DFT results

[r2SCAN with the gap of HSE06, with independent particles] Be2Si3CN4 (C2): largest principal refractive index in the long-wavelength limit = 2.13, E0 (Wemple-DiDomenico model) = 10.5 eV